First-principles data

1. Zr2Cr2AlC3 in No. 194: GGA-PBEsol near-Fermi-level density of states (DOS, window half-width ≈ 0.4 eV) 0.505 states/eV per atom, spin polarization near the Fermi level 34.28 %, maximum site-projected spin moment 1.668 Bohr magnetons
2. rhombohedral B13C2: DFT-LDA near-Fermi-level density of states (DOS, window half-width ≈ 0.4 eV) 0.223 states/eV per atom
3. SrCuMnSe3 in No. 63, neutral vacant Mn site, 36-atom cell: r²SCAN near-Fermi-level density of states (DOS, window half-width ≈ 0.4 eV) 0.469 states/eV per atom, spin polarization near the Fermi level 57.35 %, total spin magnetic moment of the cell 17.36 Bohr magnetons, maximum site-projected spin moment 4.179 Bohr magnetons
4. Zr6AuSn in Pm-3: r2SCAN+SOC near-Fermi-level density of states (DOS, window half-width ≈ 0.4 eV) 0.794 states/eV per atom
5. Ti6VSb2 in No. 189: r2SCAN+rVV10 near-Fermi-level density of states (DOS, window half-width ≈ 0.4 eV) 0.944 states/eV per atom
6. Ga2AlBi3 in Pmm2, on the lattice of Ga2AlSb3: DFT-LDA near-Fermi-level density of states (DOS, window half-width ≈ 0.4 eV) 0.068 states/eV per atom
7. NbZrPt2S8 in No. 12: r2SCAN+rVV10 near-Fermi-level density of states (DOS, window half-width ≈ 0.4 eV) 0.240 states/eV per atom
8. BaCuGe3 in No. 107, La dopant on a Ba site, 1 in 5: MS-B86bl near-Fermi-level density of states (DOS, window half-width ≈ 0.4 eV) 0.285 states/eV per atom
9. Sc3AsTe3 in P21/m: BEEF-vdW near-Fermi-level density of states (DOS, window half-width ≈ 0.4 eV) 0.213 states/eV per atom
10. Ba2Pt4Cu5Au in No. 65: r²SCAN near-Fermi-level density of states (DOS, window half-width ≈ 0.4 eV) 0.375 states/eV per atom, Voigt–Reuss–Hill shear modulus 41.91 GPa, VRH Young's modulus 111.8 GPa, E_mix (ref. BaPt2Au3 and BaPt2Cu3, both P6/mmm) -11.28 meV atom⁻¹, Poisson's ratio (Hill) 0.334, longitudinal wave speed cL in a polycrystal 3.773 km/s
11. CaY2Au2AgIn3 in Amm2: r2SCAN+rVV10+SOC near-Fermi-level density of states (DOS, window half-width ≈ 0.4 eV) 0.417 states/eV per atom
12. Sn2Si4C3Ge3 in No. 1, neutral vacant C site (next to 3 Si and 1 Sn), 24-atom cell: MS0 near-Fermi-level density of states (DOS, window half-width ≈ 0.4 eV) 0.133 states/eV per atom
13. FeCoB in No. 46: r²SCAN near-Fermi-level density of states (DOS, window half-width ≈ 0.4 eV) 0.522 states/eV per atom, spin polarization near the Fermi level -53.73 %, maximum site-projected spin moment 2.536 Bohr magnetons, E_mix (ref. Fe2B and Co2B, both I4/mcm) -21.65 meV atom⁻¹
14. Sr3LaAg2Zn2 in No. 8: BEEF-vdW near-Fermi-level density of states (DOS, window half-width ≈ 0.4 eV) 0.961 states/eV per atom, E_mix (ref. Sr2AgZn and La2AgZn, both Amm2) 22.52 meV atom⁻¹
15. MgZrCo2 in No. 225, neutral antisite Mg on the Zr sublattice, 32-atom cell: r²SCAN near-Fermi-level density of states (DOS, window half-width ≈ 0.4 eV) 0.454 states/eV per atom
16. Cr2AlC (chromium aluminum carbide) in No. 160, vanadium dopant on a Cr site (site 2 of 2), 1 in 14: OFR2 near-Fermi-level density of states (DOS, window half-width ≈ 0.4 eV) 0.838 states/eV per atom
17. Sc3IrGa5 in No. 157, neutral vacant Ga site (9-fold site), 27-atom cell: r2SCAN+SOC near-Fermi-level density of states (DOS, window half-width ≈ 0.4 eV) 0.379 states/eV per atom
18. Mo3SnS6Se2 in No. 156: r²SCAN near-Fermi-level density of states (DOS, window half-width ≈ 0.4 eV) 0.056 states/eV per atom
19. Lu2AgO2 in No. 139: r²SCAN near-Fermi-level density of states (DOS, window half-width ≈ 0.4 eV) 0.160 states/eV per atom, maximum phonon frequency at Γ (simulation cell) 624.0 cm-1
20. HfTi4C5 in I4/m: GGA-PBEsol near-Fermi-level density of states (DOS, window half-width ≈ 0.4 eV) 0.160 states/eV per atom
21. HfZrV2S4Se4 in No. 12: rev-vdW-DF2 near-Fermi-level density of states (DOS, window half-width ≈ 0.4 eV) 0.459 states/eV per atom, spin polarization near the Fermi level 61.35 %, maximum site-projected spin moment 1.168 Bohr magnetons
22. PtPdSn4 in No. 123, Ag dopant on a Pt site, 1 in 4: r2SCAN+D3(BJ) near-Fermi-level density of states (DOS, window half-width ≈ 0.4 eV) 0.360 states/eV per atom
23. Y6SbP2Se3 in P-1, Br substituting for P, 1 in 6: HSE near-Fermi-level density of states (DOS, window half-width ≈ 0.4 eV) 0.294 states/eV per atom
24. FeRh2In in No. 123, spins 120° spiral: GGA-PBEsol near-Fermi-level density of states (DOS, window half-width ≈ 0.4 eV) 0.860 states/eV per atom, maximum site-projected spin moment 3.189 Bohr magnetons, energy difference E − E(ferromagnetic start) -44.27 meV per Fe atom